DFT results

1. Mo4SSe7 (Cm): GFN1-xTB (tight binding) (remark: doubtful: it relaxed to a cell whose proportions differ from the given one's by over 8%) volume of the conventional unit cell (24 atoms) 479.0 Å³
2. CNV2 (P3m1): r2SCAN+SOC volume of the conventional unit cell (Z = 3) 105.2 Å³
3. Mg5O6Zn (P4/mmm): PET-MAD-S 1.6 (machine-learned potential) volume of the conventional unit cell (Z = 1) 112.3 Å³
4. Cu3Se2 (Cmm2): r²SCAN volume of the conventional unit cell (20 atoms) 347.1 Å³, volume per atom 17.35 Å³
5. RuIn3 (P42/mnm): vdW-DF volume of the conventional unit cell 394.8 Å³, number of atoms in the cell 16
6. HSeTeY (Pm): rVV10 volume of the conventional unit cell 218.5 Å³, number of atoms in the cell 8
7. CN2Nb3 (Immm): MACE-MPA-0 (machine-learned potential) volume of the conventional unit cell (12 atoms) 134.4 Å³, volume per atom 11.20 Å³
8. FeAlNAs (P3m1): GGA-PBE (remark: not the ground state) volume of the conventional unit cell (Z = 1) 63.22 Å³
9. Al4As3Sb (P3m1): GFN1-xTB (tight binding) volume of the conventional unit cell (8 atoms) 180.4 Å³
10. Br3H2K (C2/c): r2SCAN+rVV10 volume of the conventional unit cell (Z = 4) 595.9 Å³
11. BIr6Ti2 (Fm-3m): BEEF-vdW volume of the conventional unit cell (36 atoms) 505.6 Å³
12. CaO5Ti2 (Pmmn): r²SCAN volume of the conventional unit cell (Z = 2) 205.1 Å³